First-principles data

Q: What does r²SCAN+U give for orthorhombic VFrOF₃ (space group #55)?
A: The computed smallest valence-to-conduction band separation at the same k-point is 2.49 eV and the computed fundamental gap including spin–orbit effects is 2.49 eV.

Task: estimate the DD-RSH-CAM result for a vanadium-on-Li substitution in tetragonal dilithium cyanamide (space group #139).
Answer: (2+/+) charge transition level above the VBM 2.25 eV, (2+/+) charge transition level below the CBM 4.65 eV, (+/0) charge transition level above the VBM 4.96 eV, (0/−) charge transition level above the VBM 5.78 eV and (0/−) charge transition level below the CBM 1.12 eV

Q: What does HSE06 hybrid DFT give for a substitutionally disordered alloy of Sc₂S₀.₇₅Se₂.₂₅ (space group #70)?
A: The computed fundamental gap including spin–orbit effects is 1.43 eV, the computed smallest valence-to-conduction band separation at the same k-point is 1.57 eV and the computed E_g bowing factor is 0.23 eV.

Q: What does r²SCAN with HSE06 band edges give for rhombohedral lanthanum gallium oxide?
A: The p-type Fermi-level pinning energy relative to the valence band maximum is 1.13 eV and the n-type pinning energy below the conduction band minimum is 1.25 eV.

Task: estimate the r²SCAN+rVV10 with independent particles and HSE06's gap result for orthorhombic Rb₂Te₂ (space group #55).
Answer: variation of the optical absorption onset with polarisation 1.09 eV, high-frequency dielectric constant ε_∞ in the independent-particle approximation 5.66, theoretical maximum solar cell efficiency for a film 500 nm thick 13.5 % and linear absorption coefficient at a wavelength of 589 nm 0.19 per μm

Task: estimate the r²SCAN+rVV10 result for rhombohedral SmTlTe₂ (space group #166) (absolute temperature 300 K).
Answer: frequency ω at which the normalized cumulative κ_L of 100 nm grains reaches 50% 32 cm-1 and frequency ω at which the normalized cumulative κ_L of 100 nm grains reaches 90% 117 cm-1

Task: estimate the HSE06 hybrid DFT result for a neutral Fe-on-Mn antisite defect (Fe_Mn) (14-fold site) in tetragonal Fe₄Mn₈Y (space group #139) (26-atom simulation cell, with respect to the elemental phases) (remark: doubtful: it includes the strain energy of another functional's geometry).
Answer: defect formation enthalpy ΔH_f -0.40 eV

Q: What does r2SCAN meta-GGA give for orthorhombic In₄Co₂Sc₅ (space group #55)?
A: The bulk modulus K is 82 GPa.